First-principles data

Q: What does DFT-r2SCAN give for La2MgN2Cl2 in I4/mmm?
A: The E_hull is 45 meV/atom, the cohesive energy per atom is 5.03 eV/atom and the crystal density is 5.10 g/cm³.

Task: estimate the r2SCAN+U result for monoclinic VLaF₅ in #15.
Answer: E_hull 103 meV/atom and crystal density 4.01 g/cm³

Task: estimate the r2SCAN+rVV10 result for triclinic C₁₆H₁₂BF₄FeNO₂ in #2.
Answer: E_hull 219 meV/atom, cohesive energy per atom 5.29 eV/atom and crystal density 1.78 g/cm³

Q: What does DFT-r2SCAN give for rhombohedral HfMgY₂O₆ in #146?
A: The E_hull is 66 meV/atom, the cohesive energy per atom is 6.96 eV/atom, the crystal density is 6.24 g/cm³ and the formation enthalpy with spin-orbit coupling is -3.628 eV/atom.